First-principles data

Task: estimate the PET-MAD-S 1.6 (machine-learned potential) result for Mo1 Si2 Ti1 (Pmn2_1, #31) (remark: doubtful: it relaxed to a cell whose proportions differ from the given one's by over 8%).
Answer: conventional cell volume (Z = 2) 114.4 Å³ and volume per atom 14.30 Å³